Simulation summary

When a neutral niobium vacancy defect (17-fold site) in BGe₃Nb₅ (P6₃/mcm) (36-atom host supercell, chemical potentials taken from the elemental phases) is calculated with r2SCAN+SOC, the formation energy E_f is 2.79 eV.

When a neutral Co-on-Mn antisite (next to 4 Co and 4 Ni) in Mn4Co3Ni (P4/mmm) (32-atom cell, from the pure elements) is calculated with MACE-MPA-0 (machine-learned potential), the formation energy E_f is 0.67 eV.

When a neutral selenium vacancy defect in O₇Rb₂Se₂ (C2/c) (in the selenium-rich limit) is calculated with r2SCAN, the formation energy E_f is 4.63 eV.

We ran r2SCAN+rVV10 on a neutral chromium vacancy defect in CrGeTe₃ (R3̄) (in the chromium-rich limit) (remark: ends as Te on Cr's site beside a vacancy of Te) and found that its formation energy E_f is 3.10 eV.

When a neutral nitrogen vacancy defect (next to 3 Hf, 1 Sc and 2 Zr) in Hf₂N₄ScZr (P2/m) (32-atom host supercell, chemical potentials taken from the elemental phases) is calculated with r2SCAN (remark: doubtful), the formation energy E_f is 3.81 eV.

We ran r2SCAN on a neutral Sr vacancy in Sr3ZnPtO6 (R-3c) (Sr-rich) and found that its formation energy E_f is 7.70 eV.

When a neutral Pt interstitial in Pt5AlSn (P4/mmm) (28-atom cell, from the pure elements) is calculated with MACE-MPA-0 (machine-learned potential), the formation energy E_f is 0.42 eV.

When a neutral selenium vacancy defect in SSeSn (P6₃mc) (24-atom host supercell, chemical potentials taken from the elemental phases) is calculated with rVV10, the formation energy E_f is 1.02 eV.

We ran vdW-DF2 on a neutral titanium-on-nickel antisite defect in Al₂NiTi (P4/mmm) (32-atom host supercell, chemical potentials taken from the elemental phases) (remark: doubtful: it includes the strain energy of another functional's geometry) and found that its formation energy E_f is 2.40 eV.

We ran r2SCAN on a neutral Pd vacancy in La2Pd3Ga2 (Cmcm) (Pd-rich) and found that its formation energy E_f is 1.64 eV.

When a neutral Zr vacancy (next to 3 C and 3 N) in Zr8C4N3O (R-3m) (32-atom cell, from the pure elements) is calculated with PBEsol, the formation energy E_f is 6.39 eV.

When a neutral strontium vacancy defect in CaPt₇Si₂Sr₂ (C2/m) (36-atom host supercell, chemical potentials taken from the elemental phases) is calculated with PET-OMat-S (machine-learned potential), the formation energy E_f is 2.39 eV.